Simulation summary

InGaO3 II | derived from HSE06, and from the study of doping limits (r2SCAN+rVV10, against HSE06's band edges) | span between the two doping limits 3.83 eV